Computed values

With r²SCAN+rVV10, we obtain for NaBiTeSe (space group F-43m) a lattice thermal conductivity along the most conductive direction at 300 K (BTE, r2SCAN) of 1.09 W m⁻¹ K⁻¹. Calculations on intermetallic Sc8Ag2Sn (space group C2/m) with r2SCAN yield a V_zz at the Ag nucleus of 3.60 ×10²¹ V/m², a η_Q(Ag) of 0.68, a V_zz at the Sn nucleus of 6.28 ×10²¹ V/m² and a η_Q(Sn) of 0.91.